DFT results

formula & symmetry & case & functional & remark & result \\
\hline
Rb3Ag3Sb2 & R-3m & - & LDA & doubtful: it includes the strain energy of another functional's geometry & E_f -0.29 eV atom⁻¹ \\
palladium(II) sulfate & C2/c & 300 K & r2SCAN & - & phonon frequency below which 50% of the heat is carried 48 cm^-1; phonon frequency below which 90% of the heat is carried 155 cm^-1 \\